DFT results

Calculations on Heusler Co2MnGa (j: 0.38, double counting: fixed, bands: pbesol, kelvin: 600) with PBEsol+DMFT at 600 K with J = 0.38 eV and a fixed double counting yield a magnetic ions' share of the states at the poorer edge of the gap by DMFT, taken as 0 if there is no gap or a wide band sets it of 0.00 %.
Calculations on Ti5Mn7 (P-3m1, #164) with PBEsol+DMFT at 600 K with a fixed double counting yield a magnetic ions' share of the states at the poorer edge of the gap by DMFT, taken as 0 if there is no gap or a wide band sets it of 0.00 %.
Calculations on Cr3Ru13Si16 (R3, #146) (double counting: fixed, bands: pbesol, kelvin: 600) with PBEsol+DMFT at 600 K with a fixed double counting yield a magnetic ions' share of the states at the poorer edge of the gap by DMFT, taken as 0 if there is no gap or a wide band sets it of 0.00 %.
With PBEsol+DMFT at 600 K with U = 6.1 eV and a fixed double counting, we obtain for Lu2Co15Ru2 (R-3m, #166) (u: 6.1, double counting: fixed, kelvin: 600) a magnetic ions' share of the states at the poorer edge of the gap by DMFT, taken as 0 if there is no gap or a wide band sets it of 0.00 %.
Calculations on Lu3Co4Tl3 (Cmmm) (double counting: fixed, kelvin: 600) with PBEsol+DMFT at 600 K with a fixed double counting yield a magnetic ions' share of the states at the poorer edge of the gap by DMFT, taken as 0 if there is no gap or a wide band sets it of 0.00 %.
Calculations on AlTi3S6 (P-1, #2) (double counting: fixed, bands: pbesol, kelvin: 600) with PBEsol+DMFT at 600 K with a fixed double counting yield a magnetic ions' share of the states at the poorer edge of the gap by DMFT, taken as 0 if there is no gap or a wide band sets it of 0.00 %.
Calculations on MgV2O5 (Cmcm, #63) (u: 8.9, double counting: following, bands: pbesol, kelvin: 600) with PBEsol+DMFT at 600 K with U = 8.9 eV yield a magnetic ions' share of the states at the poorer edge of the gap by DMFT, taken as 0 if there is no gap or a wide band sets it of 81 %.
Calculations on YCr2Si2 (I4/mmm, #139) (j: 0.6, double counting: fixed, bands: pbesol, kelvin: 600) with PBEsol+DMFT at 600 K with J = 0.6 eV and a fixed double counting yield a magnetic ions' share of the states at the poorer edge of the gap by DMFT, taken as 0 if there is no gap or a wide band sets it of 0.00 %.
Calculations on Sr2Cu3O5 (Cmmm, #65) with r2SCAN+DMFT at 600 K yield a magnetic ions' share of the states at the poorer edge of the gap by DMFT, taken as 0 if there is no gap or a wide band sets it of 0.00 %.
Calculations on FeCoB (Fmmm, #69) with r2SCAN+DMFT at 600 K with a fixed double counting yield a magnetic ions' share of the states at the poorer edge of the gap by DMFT, taken as 0 if there is no gap or a wide band sets it of 0.00 % and a mean lasting moment of the Fe atoms by DMFT of 0.97 μB.
Calculations on TiTaSi (I4/mmm, #139) (double counting: fixed, bands: r2scan, kelvin: 600) with r2SCAN+DMFT at 600 K with a fixed double counting yield a magnetic ions' share of the states at the poorer edge of the gap by DMFT, taken as 0 if there is no gap or a wide band sets it of 0.00 %.
With PBEsol+DMFT at 600 K, we obtain for ScVN2 (Fd-3m) a magnetic ions' share of the states at the poorer edge of the gap by DMFT, taken as 0 if there is no gap or a wide band sets it of 0.00 %.
With r2SCAN+DMFT at 600 K with a fixed double counting, we obtain for CoNiGe (Pnma) (double counting: fixed, bands: r2scan, kelvin: 600) a magnetic ions' share of the states at the poorer edge of the gap by DMFT, taken as 0 if there is no gap or a wide band sets it of 0.00 %.
With r2SCAN+DMFT at 600 K with a fixed double counting, we obtain for kagome Fe3Sn2 (R-3m, #166) a magnetic ions' share of the states at the poorer edge of the gap by DMFT, taken as 0 if there is no gap or a wide band sets it of 0.00 %.
Calculations on Mn2FeGa3 (Cmce, #64) with PBEsol+DMFT at 600 K with a fixed double counting yield a magnetic ions' share of the states at the poorer edge of the gap by DMFT, taken as 0 if there is no gap or a wide band sets it of 0.00 %.
With PBEsol+DMFT at 600 K with a fixed double counting, we obtain for Zr4MnBi2 (I4/mcm, #140) (double counting: fixed, bands: pbesol, kelvin: 600) a magnetic ions' share of the states at the poorer edge of the gap by DMFT, taken as 0 if there is no gap or a wide band sets it of 0.00 %.
Calculations on Fe5AlSi4 (P4/mmm, #123) with r2SCAN+DMFT at 600 K with a fixed double counting yield a magnetic ions' share of the states at the poorer edge of the gap by DMFT, taken as 0 if there is no gap or a wide band sets it of 0.00 % and a mean lasting moment of the Fe atoms by DMFT of 0.00 μB.
Calculations on Ti4GeN2 (Cmcm, #63) with r2SCAN+DMFT at 600 K with a fixed double counting yield a magnetic ions' share of the states at the poorer edge of the gap by DMFT, taken as 0 if there is no gap or a wide band sets it of 0.00 %.
Calculations on YNi3ZnB (P6/mmm, #191) with r2SCAN+DMFT at 600 K with a fixed double counting yield a magnetic ions' share of the states at the poorer edge of the gap by DMFT, taken as 0 if there is no gap or a wide band sets it of 0.00 %.